Calculated properties

GAM gives Pb2Sn4TeSSe4 in No. 65 a conventional cell volume of 761.0 Å³ and a number of atoms in the cell of 24.